Formula, Space group, Functional, Result
Pu3Br3Cl5, P-62m, r2SCAN+rVV10, unit cell volume 377.2 Å³; number of atoms in the cell 11
tetragonal VCu3, #123, DFT (PBEsol), unit cell volume 46.78 Å³; number of formula units Z 1; volume per atom 11.69 Å³
monoclinic CuPdZr2F11, #12, DFT (r2SCAN), unit cell volume (30 atoms) 441.9 Å³
hexagonal BaAg35, #187, DFT (r2SCAN), unit cell volume (36 atoms) 649.4 Å³
orthorhombic Mg2Ir2LiZn3, #21, TM, unit cell volume (16 atoms) 225.2 Å³
orthorhombic TiMoSiGe, #25, DFT (r2SCAN), unit cell volume 122.9 Å³; number of formula units Z 2; volume per atom 15.37 Å³
Mg2Ru5SnSi2, P4/mbm, DFT (r2SCAN), unit cell volume (20 atoms) 305.4 Å³; volume per atom 15.27 Å³
HfZr3S6Se2, R-3m, MACE-MPA-0+D3(BJ) (machine-learned potential), "unit cell volume (hexagonal axes, 36 atoms) 836.6 Å³; volume per atom 23.24 Å³"
monoclinic KCu2ClF5, #9, DFT (r2SCAN), unit cell volume (Z = 4) 577.4 Å³
hexagonal HfZr6Ti2, #191, DFT (r2SCAN), unit cell volume 192.9 Å³; number of formula units Z 1
orthorhombic AlIn2N3, #36, DFT (PBEsol), unit cell volume 325.2 Å³; number of atoms in the cell 24
PtSi2, Fm-3m, vdW-DF-C09, unit cell volume (12 atoms) 196.7 Å³
trigonal AlBNP, #156, rev-vdW-DF2, unit cell volume 52.46 Å³; number of atoms in the cell 4; volume per atom 13.11 Å³
trigonal Co2CuTe, #164, DFT (r2SCAN), unit cell volume 139.5 Å³; number of formula units Z 2
rhombohedral ordered Na0.5Li0.5Ta0.5Nb0.5O3, #146, DFT (PBE), "unit cell volume (hexagonal axes, 30 atoms) 350.5 Å³"
triclinic TlHHfF6, #1, HSE12, unit cell volume 177.8 Å³; number of formula units Z 1; volume per atom 19.75 Å³